Simulation summary

Within rVV10, HfSiGe₂ (P4̄m2) is found to have a unit cell volume of 103.3 Å³ and a number of formula units Z of 1.

La3VO6 (Cmc21) was studied in HSE06 hybrid DFT, where its unit cell volume (40 atoms) equals 636.4 Å³ and its volume per atom equals 15.91 Å³.

ZnMgO₂ (R3̄m) was studied in DFT-LDA, where its unit cell volume (hexagonal axes) equals 110.6 Å³ and its number of formula units Z equals 3.

CoB (Pnma) was studied in DFT (PBEsol), where its unit cell volume (8 atoms) equals 60.14 Å³.

Within r2SCAN meta-GGA, Sn₂Al₃IrY₃ (P6̄2m) is found to have a unit cell volume of 196.3 Å³ and a number of atoms in the cell of 9.

Within PET-OMat-S (machine-learned potential), lonsdaleite Si is found to have a unit cell volume (4 atoms) of 81.68 Å³.

L10-ordered FePd was studied in PET-OMat-S (machine-learned potential), where its unit cell volume (Z = 1) equals 25.92 Å³ and its volume per atom equals 12.96 Å³.

Within rev-vdW-DF2, SnO (Pmn2₁) is found to have a unit cell volume (4 atoms) of 76.18 Å³ and a volume per atom of 19.04 Å³.

Within r2SCAN meta-GGA, RhZn₁₆Si₁₅O₄₈ (P1) is found to have a unit cell volume of 883.2 Å³ and a number of atoms in the cell of 80.

Within PET-OMat-S (machine-learned potential), FeVSb (F4̄3m) is found to have a unit cell volume of 193.9 Å³, a number of formula units Z of 4 and a volume per atom of 16.15 Å³.

Within r2SCAN+SOC, zinc-blende GaP is found to have a unit cell volume (8 atoms) of 162.1 Å³.

WHfO₅ (Pmc2₁) was studied in DFT (PBEsol), where its unit cell volume (Z = 2) equals 235.7 Å³ and its volume per atom equals 16.84 Å³.

Within r2SCAN+rVV10, In₂CuCsS₄ (P4̄m2) is found to have a unit cell volume (16 atoms) of 398.2 Å³.

Within r2SCAN meta-GGA, RuLa₂Se (R3̄m) is found to have a unit cell volume (hexagonal axes) of 332.6 Å³ and a number of formula units Z of 3.

wurtzite CdO was studied in PBE+D3(BJ), where its unit cell volume equals 65.74 Å³ and its number of atoms in the cell equals 4.

Within r2SCAN meta-GGA, MgRuO3 (R3c) is found to have a unit cell volume (hexagonal axes, 30 atoms) of 309.4 Å³.